Computed values

compound & symmetry & functional & principal EFG component V$_{zz}$ at the Nb site [×10²¹ V/m²] & quadrupole asymmetry parameter for niobium & magnitude of C$_{Q}$(Nb) [MHz] & frequency of the uppermost Nb NQR line [MHz] & principal EFG component V$_{zz}$ at the Fe site [×10²¹ V/m²] & quadrupole asymmetry parameter for iron \\
\hline
ordered Ta$_{1.5}$Nb$_{0.5}$Fe & P4/mmm & r²SCAN & 4.91 & 0.00 & 38.0 & 6.33 & -2.17 & 0.00 \\